DFT results

According to r²SCAN, CaAg2S2 (P-3m1) has a phonon entropy Sph(50 K) of 32.5 J/(mol K), a phonon entropy Sph(100 K) of 79.0 J/(mol K), a phonon entropy Sph(200 K) of 148.0 J/(mol K), a phonon entropy Sph(298 K) of 194.0 J/(mol K), a phonon entropy Sph(600 K) of 279.0 J/(mol K) and a phonon entropy Sph(1000 K) of 342.0 J/(mol K). At the r²SCAN level, β-B2O3 (Cmc21) shows a phonon entropy Sph(50 K) of 0.5 J/(mol K), a phonon entropy Sph(100 K) of 3.0 J/(mol K), a phonon entropy Sph(200 K) of 16.5 J/(mol K), a phonon entropy Sph(298 K) of 33.5 J/(mol K), a phonon entropy Sph(600 K) of 87.5 J/(mol K) and a phonon entropy Sph(1000 K) of 141.0 J/(mol K). Experiment gives B2O3 (phase not stated) a standard entropy of 54 J/(mol K) (298 K). According to r²SCAN+rVV10, WMoTe2S2 (P-6m2) has a phonon entropy Sph(50 K) of 16.2 J/(mol K), a phonon entropy Sph(100 K) of 53.4 J/(mol K), a phonon entropy Sph(200 K) of 122.4 J/(mol K), a phonon entropy Sph(298 K) of 174.0 J/(mol K), a phonon entropy Sph(600 K) of 273.0 J/(mol K) and a phonon entropy Sph(1000 K) of 348.0 J/(mol K). At the r²SCAN level, InSe2O5F (C222_1) shows a phonon entropy Sph(50 K) of 22.5 J/(mol K), a phonon entropy Sph(100 K) of 66.6 J/(mol K), a phonon entropy Sph(200 K) of 146.7 J/(mol K), a phonon entropy Sph(298 K) of 210.6 J/(mol K), a phonon entropy Sph(600 K) of 345.6 J/(mol K) and a phonon entropy Sph(1000 K) of 454.5 J/(mol K). According to r²SCAN, NaBN2H6 (P2_1/c) has a phonon entropy Sph(50 K) of 10 J/(mol K), a phonon entropy Sph(100 K) of 34 J/(mol K), a phonon entropy Sph(200 K) of 79 J/(mol K), a phonon entropy Sph(298 K) of 115 J/(mol K), a phonon entropy Sph(600 K) of 205 J/(mol K) and a phonon entropy Sph(1000 K) of 294 J/(mol K). According to r²SCAN, NaBS2O8 (P2/c) has a phonon entropy Sph(50 K) of 19 J/(mol K), a phonon entropy Sph(100 K) of 56 J/(mol K), a phonon entropy Sph(200 K) of 130 J/(mol K), a phonon entropy Sph(298 K) of 192 J/(mol K), a phonon entropy Sph(600 K) of 342 J/(mol K) and a phonon entropy Sph(1000 K) of 478 J/(mol K). At the r²SCAN level, Na2CaP4O12 (P4/nbm) shows a phonon entropy Sph(50 K) of 17 J/(mol K), a phonon entropy Sph(100 K) of 74 J/(mol K), a phonon entropy Sph(200 K) of 200 J/(mol K), a phonon entropy Sph(298 K) of 310 J/(mol K), a phonon entropy Sph(600 K) of 562 J/(mol K) and a phonon entropy Sph(1000 K) of 781 J/(mol K). At the r²SCAN level, ordered Sn0.125Ge0.875 (P-43m) shows a phonon entropy Sph(50 K) of 3.8 J/(mol K), a phonon entropy Sph(100 K) of 11.3 J/(mol K), a phonon entropy Sph(200 K) of 24.1 J/(mol K), a phonon entropy Sph(298 K) of 33.0 J/(mol K), a phonon entropy Sph(600 K) of 49.8 J/(mol K) and a phonon entropy Sph(1000 K) of 62.4 J/(mol K). At the r²SCAN+U level, MgMnTi2O6 (R3) shows a phonon entropy Sph(50 K) of 5 J/(mol K), a phonon entropy Sph(100 K) of 28 J/(mol K), a phonon entropy Sph(200 K) of 97 J/(mol K), a phonon entropy Sph(298 K) of 163 J/(mol K), a phonon entropy Sph(600 K) of 311 J/(mol K) and a phonon entropy Sph(1000 K) of 432 J/(mol K). According to r²SCAN+rVV10, TmAgTe2 (P-3m1) has a phonon entropy Sph(50 K) of 39.6 J/(mol K), a phonon entropy Sph(100 K) of 90.8 J/(mol K), a phonon entropy Sph(200 K) of 154.8 J/(mol K), a phonon entropy Sph(298 K) of 193.2 J/(mol K), a phonon entropy Sph(600 K) of 262.4 J/(mol K) and a phonon entropy Sph(1000 K) of 313.2 J/(mol K). According to r²SCAN+U, NdMnO3 (Pnma) has a phonon entropy Sph(50 K) of 6.0 J/(mol K), a phonon entropy Sph(100 K) of 23.5 J/(mol K), a phonon entropy Sph(200 K) of 65.5 J/(mol K), a phonon entropy Sph(298 K) of 101.5 J/(mol K), a phonon entropy Sph(600 K) of 178.5 J/(mol K) and a phonon entropy Sph(1000 K) of 240.0 J/(mol K). According to r²SCAN, Ag2SiSe3 (P2_1/c) has a phonon entropy Sph(50 K) of 53.4 J/(mol K), a phonon entropy Sph(100 K) of 113.4 J/(mol K), a phonon entropy Sph(200 K) of 195.6 J/(mol K), a phonon entropy Sph(298 K) of 249.6 J/(mol K), a phonon entropy Sph(600 K) of 350.4 J/(mol K) and a phonon entropy Sph(1000 K) of 426.0 J/(mol K). According to r²SCAN+rVV10, BaMgMnTe3 (Cmcm) has a phonon entropy Sph(50 K) of 48.6 J/(mol K), a phonon entropy Sph(100 K) of 116.4 J/(mol K), a phonon entropy Sph(200 K) of 207.6 J/(mol K), a phonon entropy Sph(298 K) of 264.6 J/(mol K), a phonon entropy Sph(600 K) of 367.8 J/(mol K) and a phonon entropy Sph(1000 K) of 443.4 J/(mol K). According to r²SCAN+rVV10, Tl2PtBr2Cl4 (I4/mmm) has a phonon entropy Sph(50 K) of 99.9 J/(mol K), a phonon entropy Sph(100 K) of 195.3 J/(mol K), a phonon entropy Sph(200 K) of 324.0 J/(mol K), a phonon entropy Sph(298 K) of 406.8 J/(mol K), a phonon entropy Sph(600 K) of 559.8 J/(mol K) and a phonon entropy Sph(1000 K) of 673.2 J/(mol K). According to r²SCAN+rVV10, MgSb2F12 (C2) has a phonon entropy Sph(50 K) of 30 J/(mol K), a phonon entropy Sph(100 K) of 98 J/(mol K), a phonon entropy Sph(200 K) of 232 J/(mol K), a phonon entropy Sph(298 K) of 340 J/(mol K), a phonon entropy Sph(600 K) of 570 J/(mol K) and a phonon entropy Sph(1000 K) of 753 J/(mol K). At the r²SCAN+rVV10 level, NbS2Br2 (P-1) shows a phonon entropy Sph(50 K) of 18.0 J/(mol K), a phonon entropy Sph(100 K) of 53.5 J/(mol K), a phonon entropy Sph(200 K) of 113.0 J/(mol K), a phonon entropy Sph(298 K) of 155.5 J/(mol K), a phonon entropy Sph(600 K) of 237.5 J/(mol K) and a phonon entropy Sph(1000 K) of 300.0 J/(mol K).